DFT results

According to r2SCAN, TiCuZn6 (space group P4/mmm) has a magnetisation μ$_{0M}$ of 0.032 T and a spin polarization of the density of states at the Fermi level of -3 %.
At the r2SCAN level, C$_2$GaSiTa$_4$ (space group P$\bar{6}$m2) shows an absorptive part of the interband relative permittivity at 0.5 eV of 30, an absorptive part of the interband relative permittivity at 0.75 eV of 39, an absorptive part of the interband relative permittivity at 1 eV of 37, an absorptive part of the interband relative permittivity at 1.25 eV of 32, an absorptive part of the interband relative permittivity at 1.5 eV of 29 and an absorptive part of the interband relative permittivity at 2 eV of 21.
According to r2SCAN, Ba3(VO)2(PO4)4 (space group P-1) (at 300 K) has a frequency ω at which the normalized cumulative κ$_L$ reaches 50% of 63 cm⁻¹ and a frequency ω at which the normalized cumulative κ$_L$ reaches 90% of 410 cm⁻¹.
According to r2SCAN, Pd$_4$Ru$_2$Sc$_3$Zr$_3$ (space group I4/mmm) (remark: without LO-TO splitting) has a highest phonon wavenumber at q = 0 (without LO–TO splitting) of 262 cm⁻¹.